DFT results

| Compound | Space group | Theory | Remark | Bulk over shear modulus | Longitudinal sound speed [km/s] | Transverse sound speed [km/s] | Mean sound speed [km/s] | Debye temperature [K] | Minimum lattice thermal conductivity [W/(m K)] |
|---|---|---|---|---|---|---|---|---|---|
| tetragonal ZrNb2Al4 | I4/mmm, tetragonal | r2SCAN | metallic, and in good metals electrons carry most of the heat | 1.45 | 7.10 | 4.25 | 4.71 | 539 | 1.3 |
| rhombohedral Ca2Pd3Bi | R-3m, rhombohedral | r2SCAN | metallic, and in good metals electrons carry most of the heat | 2.83 | 3.94 | 1.93 | 2.17 | 233 | 0.57 |
| Cs2CrH4F10 | P21/c | r²SCAN+U | - | 2.55 | 2.78 | 1.41 | 1.58 | 192 | 0.52 |
| monoclinic NaLaP4O12 | P21/c, monoclinic | r2SCAN | - | 1.50 | 5.18 | 3.08 | 3.41 | 427 | 1.1 |
| orthorhombic Ti6RhZn5 | Immm, orthorhombic | r2SCAN | metallic, and in good metals electrons carry most of the heat | 2.68 | 5.38 | 2.69 | 3.01 | 362 | 0.97 |
| BaNi4As2 | R-3m | r2SCAN | metallic, and in good metals electrons carry most of the heat | 3.89 | 4.39 | 1.92 | 2.17 | 254 | 0.71 |
| rhombohedral Mg4PtAu2 | R-3m, rhombohedral | r2SCAN | metallic, and in good metals electrons carry most of the heat | 2.11 | 3.92 | 2.11 | 2.36 | 265 | 0.65 |
| orthorhombic Ba3SrBi2S | Immm, orthorhombic | r²SCAN+rVV10 | - | 1.78 | 3.22 | 1.82 | 2.03 | 174 | 0.32 |